Calculated properties

Cd₂HgZnS₄ (Pm), +1.5% biaxial strain in the (001) plane by HSE06@PBE → computed band gap 1.66 eV